{"formula": "orthorhombic VFePd4", "sg": "Pmmm, orthorhombic", "xc": "r2SCAN+SOC", "orbital moments (spins along b, V) [μB]": -0.013, "orbital moments (spins along c, V) [μB]": 0.010}